First-principles data

## LaCm$_{4}$N$_{5}$ (I4)
r²SCAN results
average Bader volume of La: 18.9 Å3
average Bader volume of Cm: 18.1 Å3
average Bader volume of N: 14.9 Å3

## 1L-GeSe/1L-phosphorene
r2SCAN+rVV10 results
binding energy between the layers: 20.95 meV Å⁻²
interlayer distance: 3.336 angstrom
interfacial dipole shift: -0.047 eV

## Ag$_{2}$GaAlTe$_{4}$ (I$\bar{4}$), Ga$_{Al}$ center, in the growth that favours it most
r2SCAN+rVV10 with HSE06 band edges results
charge-state 0 formation energy (E$_{F}$ at the VB maximum): -0.01 eV
charge-state -1 formation energy (E$_{F}$ at the VB maximum): 2.03 eV
charge-state -2 formation energy (E$_{F}$ at the VB maximum): 4.11 eV

## LaPt$_{2}$As$_{2}$ (P4/nmm)
r²SCAN results
density of states at the Fermi level with spin-orbit coupling: 0.28 per eV per atom

## Cs2PdPu3O12 (R-3)
r2SCAN+U results
net magnetic moment μ: 0.33 μ_B/atom

## a-ITZO (Sn:In:Zn = 50:25:25)
r2SCAN+rVV10 results
remark: a learned potential made the glass
Cahill-Pohl lower limit to the thermal conductivity at 300 K: 0.89 W/m·K
high-temperature minimum thermal conductivity (Cahill model): 0.99 W/m·K
P-wave velocity V$_{P}$: 4.84 km/s
v$_{T}$: 2.45 km/s

## LaAg$_{2}$In (P6$_{3}$/mmc)
r²SCAN results
small-sphere absorption in water over the 400–700 nm range: 23 μm²/μm³
small-sphere absorption in water over the 700–1350 nm range: 7.4 μm²/μm³

## Cs2F6NaRu (#225)
HSE results
calculated energy band gap: 2.72 eV

## β-AlIn$_{0.25}$Ga$_{0.75}$O$_{3}$/β-Al$_{0.75}$Ga$_{1.25}$O$_{3}$ interface (substrate: β-Ga$_{2}$O$_{3}$(010))
a dielectric-dependent hybrid + spin-orbit coupling results
remark: this method failed a lab check: barrier for holes
valence band offset of the first layer with respect to the second layer: -0.0932 eV

## Ca$_{6}$Ga$_{2}$N (Fm$\bar{3}$m)
r²SCAN results
logarithmic volume derivative of the magnetic moment: -1.30
hydrostatic bulk modulus: 34.8 GPa

## KTl$_{2}$TaSe$_{4}$ (I$\bar{4}$2m)
r2SCAN shifted to the HSE06 gap + spin-orbit coupling results
RI at 589 nm (polarization ⊥ c): 2.95
refractive index along the c axis at 589 nm: 2.65

## Gd$_{2}$Hf$_{2}$O$_{7}$ (C2/m), at 600 K
r²SCAN results
a-axis phonon thermal conductivity κ$_{ph}$: 3.1 W/m·K
κ$_{L}$ along b: 2.6 W/m·K
κ$_{L}$ along c: 2.9 W/m·K